First-principles data

PBEsol+DMFT predicts that tetragonal Co2GeS4 (#121) (remark: doubtful: the run may have ended in a false, metastable or unconverged electronic or spin state) has an electronic heat capacity coefficient of 35.714 mJ/(mol K²).

PBEsol+DMFT predicts that hexagonal Cd3Ni2Zr (#191) has an electronic heat capacity coefficient of 13.398 mJ/(mol K²).

PBEsol+DMFT predicts that trigonal VSc3C2P2 (#164) has an electronic heat capacity coefficient of 10.720 mJ/(mol K²).

PBEsol+DMFT gives a film, in (0001) orientation, of Bi2Ti6N (~14 Å thick, indexed on the ordered crystal's axes, outermost Bi replaced by Sc) an electronic heat capacity coefficient of 50.652 mJ/(mol K²).

PBEsol+DMFT gives the tetragonal SnTiZr(100) surface (#139) (thickness t = 7.9 Å) an electronic heat capacity coefficient of 19.368 mJ/(mol K²).

PBEsol+DMFT gives FeRuPd2Ni4B4 (Amm2) an electronic heat capacity coefficient of 38.88 mJ/(mol K²).

PBEsol+DMFT gives orthorhombic VWTa2S8 (#25) an electronic heat capacity coefficient of 29.45 mJ/(mol K²).

PBEsol+DMFT gives Ti2WMoS2Se6 (Pmm2) (-2% biaxial strain in the (010) plane) an electronic heat capacity coefficient of 13.52 mJ/(mol K²).

PBEsol+DMFT predicts that Mn2AlGaN (P4/mmm) (on the lattice of Mn2RuGaN) has an electronic heat capacity coefficient of 52.65 mJ/(mol K²).

PBEsol+DMFT predicts that tetragonal CoAg (#123) has an electronic heat capacity coefficient of 114.50 mJ/(mol K²).

PBEsol+DMFT gives tetragonal Cr4Ti4C3N (#107) an electronic heat capacity coefficient of 16.25 mJ/(mol K²).

PBEsol+DMFT predicts that orthorhombic ordered Hf0.5Ti0.5Al (#65) has an electronic heat capacity coefficient of 4.546 mJ/(mol K²).